| Formula | Space group | Theory | Remark | Result |
|---|---|---|---|---|
| Mn3Sn | P6_3/mmc, hexagonal | DFT-LDA | - | volume of the conventional unit cell 102.0 Å³; number of atoms in the cell 8; volume per atom 12.75 Å³ |
| IrCoCu2Al6 | P3m1, trigonal | r2SCAN meta-GGA | - | volume of the conventional unit cell (Z = 1) 145.7 Å³; volume per atom 14.57 Å³ |
| Zr2CO | R-3m, rhombohedral | r2SCAN+SOC | - | volume of the conventional unit cell (hexagonal axes, 12 atoms) 151.9 Å³; volume per atom 12.66 Å³ |
| C4HF3N2O | P2_1/c, monoclinic | r2SCAN+rVV10 | - | volume of the conventional unit cell 474.8 Å³; number of formula units Z 4; volume per atom 10.79 Å³ |
| Ho2Cu(SO4)2(TeO3)2 | P-1, triclinic | r2SCAN+U | - | volume of the conventional unit cell (21 atoms) 277.2 Å³; volume per atom 13.20 Å³ |
| K2Ge2SiO7 | P-42_1m, tetragonal | r2SCAN+rVV10 | - | volume of the conventional unit cell (24 atoms) 353.5 Å³ |
| NaZn2GaO4 | I-42m, tetragonal | r2SCANh+SOC | - | volume of the conventional unit cell 194.4 Å³; number of formula units Z 2 |
| KInTe2 | I-42d | r2SCAN+rVV10 | - | volume of the conventional unit cell (16 atoms) 622.7 Å³; volume per atom 38.92 Å³ |
| TaWMoAs3 | P-6m2, hexagonal | DFT (PBEsol) | - | volume of the conventional unit cell (12 atoms) 194.7 Å³; volume per atom 16.23 Å³ |
| Zr3N | Pnma, orthorhombic | r2SCAN meta-GGA | - | volume of the conventional unit cell (Z = 20) 1463 Å³ |
| CdCN2 | R-3m, rhombohedral | DFT (PBEsol) | - | volume of the conventional unit cell (hexagonal axes, Z = 3) 157.3 Å³; volume per atom 13.11 Å³ |
| SnPt2SSe5 | P3m1, trigonal | r2SCAN+D3(BJ) | - | volume of the conventional unit cell 200.9 Å³; number of formula units Z 1 |
| Ta2CrSi6 | C222, orthorhombic | MACE-MPA-0 (machine-learned potential) | - | volume of the conventional unit cell 247.7 Å³; number of formula units Z 2; volume per atom 13.76 Å³ |
| Sc4RhCo2Hg | R-3m | r2SCAN meta-GGA | doubtful | volume of the conventional unit cell (hexagonal axes) 422.6 Å³; number of formula units Z 3 |
| Sr2In | I4/mmm | rev-vdW-DF2 | - | volume of the conventional unit cell (6 atoms) 236.3 Å³; volume per atom 39.38 Å³ |
| WC-type CrC | P-6m2 | PW91 | - | volume of the conventional unit cell (2 atoms) 16.61 Å³ |
| Cu2Al3 | I4/mmm, tetragonal | HSE06 hybrid DFT | - | volume of the conventional unit cell 142.1 Å³; number of atoms in the cell 10; volume per atom 14.21 Å³ |
| Ga2NAs | C2/m | PET-OMat-S (machine-learned potential) | - | volume of the conventional unit cell (16 atoms) 279.8 Å³; volume per atom 17.49 Å³ |
| KBiO2 | R-3m, rhombohedral | r2SCAN meta-GGA | - | volume of the conventional unit cell (hexagonal axes, Z = 3) 209.5 Å³ |
| BaZn2AlSn | I4mm, tetragonal | r2SCAN meta-GGA | - | volume of the conventional unit cell (Z = 2) 241.2 Å³ |
| NaZnCl3 | Cmc2_1, orthorhombic | HSE06+D3(BJ) | - | volume of the conventional unit cell (Z = 4) 477.3 Å³; volume per atom 23.87 Å³ |
| orthorhombic Ag2SO4 | Fddd, orthorhombic | DFT (PBE) | - | volume of the conventional unit cell (Z = 8) 826.0 Å³ |
| PbTe | P6_3/mmc, hexagonal | DFT (PBEsol) | - | volume of the conventional unit cell (4 atoms) 135.0 Å³; volume per atom 33.74 Å³ |
| TiTaRu4Al2 | P4/mmm | r2SCAN meta-GGA | - | volume of the conventional unit cell (8 atoms) 113.5 Å³; volume per atom 14.19 Å³ |
| Sb4SeTe5 | R-3m | rev-vdW-DF2 | - | volume of the conventional unit cell (hexagonal axes, 30 atoms) 951.9 Å³ |
| La4B2N5 | C2/m, monoclinic | PET-OMat-S (machine-learned potential) | - | volume of the conventional unit cell (22 atoms) 330.6 Å³ |
| Ba2CaWO6 | Fm-3m, cubic | HSE06 hybrid DFT | - | volume of the conventional unit cell 592.0 Å³; number of atoms in the cell 40 |
| CsCa3O | Cmcm | r2SCAN meta-GGA | - | volume of the conventional unit cell 3569 Å³; number of formula units Z 16; volume per atom 44.61 Å³ |
| CsBiRe2O8 | P-3m1, trigonal | PET-OMAD-S (machine-learned potential) | - | volume of the conventional unit cell (12 atoms) 266.2 Å³ |
| CrRh3 | P-6m2, hexagonal | r2SCAN meta-GGA | - | volume of the conventional unit cell (4 atoms) 54.16 Å³ |
| LaNi2Cu3 | P6/mmm | r2SCAN meta-GGA | - | volume of the conventional unit cell (Z = 1) 88.02 Å³ |
| WMoAl10 | P312, trigonal | RPBE+SOC | - | volume of the conventional unit cell (12 atoms) 189.0 Å³ |